c-Zr3N4 (space group I-43d, No. 220) by r²SCAN+D4 → unit-cell volume 308.6 Å³, number of formula units Z 4
BaCs2I4 (space group C2/m, No. 12) by DFT-HSE06 → unit-cell volume (Z = 2) 766.6 Å³